Calculations on tetragonal CaPt₂Ge₂ [P4/nmm] with r²SCAN+rVV10 yield a magnetic moment of 0.00 μB per formula unit.